First-principles data

crystal, symmetry, case, theory, result, experimental value
tetragonal rutile tin dioxide, -, at 1.5 GPa, PBE0@PBE, calculated band gap 3.5 eV, SnO2 (P42/mnm): band gap = 3.6 eV (n-type)
Na₂HgO₂, "I4/mmm, No. 139", -, evGW0 from PBE, Eg^dir (evGW₀) 3.69 eV, -
black arsenic, -, "2D sheet, 2 layers", r2SCAN+D3(BJ), cleavage energy Ecl 0.5 J/m², -
γ-CuTi-type TiAg, -, -, GGA-PBEsol, ρ(300 K) 10 μΩ-cm, -